DFT results

We ran r2SCAN+rVV10 on tetragonal KTiCuAs₂ (I4̄m2, tetragonal) and found that its net magnetic moment μ is 0.0 μ_B/atom.
When cubic GdPd₆Bi (Fm3̄m, cubic) is calculated with r2SCAN (remark: the magnetic order is undecided), the net magnetic moment μ is 0.9 μ_B/atom.
We ran optB86b-vdW on monoclinic PbHgI₄ (Cm, monoclinic) and found that its net magnetic moment μ is 0.0 μ_B/atom.
We ran r2SCAN on rhombohedral ZnAuGaO₃ (R3m, rhombohedral) and found that its net magnetic moment μ is 0.0 μ_B/atom.